{"formula": "In2NiBiO6", "sg": "R3", "case": "300 K", "xc": "r2SCAN+U", "phonon frequency below which 50% of the heat is carried [cm^-1]": 39, "phonon frequency below which 90% of the heat is carried [cm^-1]": 121}
{"formula": "Rb3K5H8", "sg": "R-3m", "case": "at 300 K", "xc": "DFT (r2SCAN)", "phonon frequency below which 50% of the heat is carried [cm^-1]": 40, "phonon frequency below which 90% of the heat is carried [cm^-1]": 101}
{"formula": "platinum(II) sulfide (PtS)", "sg": "P4_2/m", "case": "600 K", "xc": "DFT (r2SCAN)", "phonon frequency below which 50% of the heat is carried [cm^-1]": 59, "phonon frequency below which 90% of the heat is carried [cm^-1]": 129}
{"formula": "AgBa2SbO6", "sg": "I4/m", "case": "300 K", "xc": "DFT (r2SCAN)", "phonon frequency below which 50% of the heat is carried [cm^-1]": 57, "phonon frequency below which 90% of the heat is carried [cm^-1]": 181}
{"formula": "Ir2CaP2", "sg": "P3_221", "case": "300 K", "xc": "DFT (r2SCAN)", "phonon frequency below which 50% of the heat is carried [cm^-1]": 47, "phonon frequency below which 90% of the heat is carried [cm^-1]": 104}
{"formula": "Cu2Al2TeS3", "sg": "C2", "case": "at 600 K", "xc": "DFT (r2SCAN)", "phonon frequency below which 50% of the heat is carried [cm^-1]": 33, "phonon frequency below which 90% of the heat is carried [cm^-1]": 60}
{"formula": "ZnK2SiSe4", "sg": "Fddd", "case": "300 K", "xc": "r2SCAN+rVV10", "phonon frequency below which 50% of the heat is carried [cm^-1]": 37, "phonon frequency below which 90% of the heat is carried [cm^-1]": 144}
{"formula": "Mg2CrN3", "sg": "Cmc21", "case": "at 600 K", "xc": "DFT (r2SCAN)", "phonon frequency below which 50% of the heat is carried [cm^-1]": 100, "phonon frequency below which 90% of the heat is carried [cm^-1]": 255}
{"formula": "perovskite lutetium chromite", "case": "300 K", "xc": "r2SCAN+U", "phonon frequency below which 50% of the heat is carried [cm^-1]": 61, "phonon frequency below which 90% of the heat is carried [cm^-1]": 260}
{"formula": "magnesium metaborate (MgB2O4)", "sg": "C2/c", "case": "600 K", "xc": "DFT (r2SCAN)", "phonon frequency below which 50% of the heat is carried [cm^-1]": 161, "phonon frequency below which 90% of the heat is carried [cm^-1]": 603}
{"formula": "vanadium(III) sulfate (V2(SO4)3)", "sg": "C2/c", "case": "300 K", "xc": "r2SCAN+U", "phonon frequency below which 50% of the heat is carried [cm^-1]": 60, "phonon frequency below which 90% of the heat is carried [cm^-1]": 265}
{"formula": "molybdenum dinitride (MoN2)", "sg": "P-6m2", "case": "300 K", "xc": "DFT (r2SCAN)", "phonon frequency below which 50% of the heat is carried [cm^-1]": 139, "phonon frequency below which 90% of the heat is carried [cm^-1]": 258}